DFT results

Ge(SeO$_{3}$)$_{2}$(010) in P2$_{1}$/c, monoclinic, O termination above O, Se, O and Ge
functional: r²SCAN
outer atoms move out from slab middle (O): 0.54 Å

Mg$_{3}$NF$_{3}$(210) in Pm$\bar{3}$m, cubic, Mg$_{2}$NF termination above MgF$_{2}$ and, on the other side, MgF$_{2}$ termination above Mg$_{2}$NF
functional: r²SCAN
mean surface energy: 1.40 J/m²
filled surface states above valence top: 1.25 eV
empty surface states below conduction bottom: 1.41 eV
mean tensile surface stress averaged over directions: 1.1 N/m